Computed values

With r²SCAN+U+rVV10, we obtain for triclinic TiSO4 (P1) a magnetic moment per formula unit of 0.00 μB.
With DFT-r2SCAN, we obtain for hexagonal Mn3Ga (P6_3/mmc) (remark: not the ground state; doubtful: the cells may be in different spin or electronic states, so their differences needn't come from the stated change) a magnetic moment per formula unit of 6.24 μB.
With DFT-r2SCAN, we obtain for KGa3 (I-4m2) a magnetic moment per formula unit of 0.00 μB.
Calculations on tetragonal RuCu2Zn5 (I4/mmm) with DFT-r2SCAN yield a magnetic moment per formula unit of 0.00 μB.
Calculations on cubic Mg7Si2As2 (Fd-3m) with r²SCAN+rVV10 yield a magnetic moment per formula unit of 0.00 μB.
With DFT-PBEsol, we obtain for tetragonal Ti4Cu5Ni (P4/mmm) (remark: doubtful; another spin order may be lower) a magnetic moment per formula unit of 2.76 μB.
Calculations on hexagonal Fe2B (P-62m) with DFT-r2SCAN yield a magnetic moment per formula unit of 4.5 μB.
With optPBE-vdW, we obtain for rhombohedral NiAg2Cu4 (R3m) a magnetic moment per formula unit of 0.00 μB.